First-principles data

cesium rubidium fluoride (CsRb₃F₄) (space group No. 221) by PBEsol => optical birefringence (extraordinary minus ordinary) 0.000
Ba₄SeS₃ (space group No. 221) by PBEsol => optical birefringence (extraordinary minus ordinary) 0.000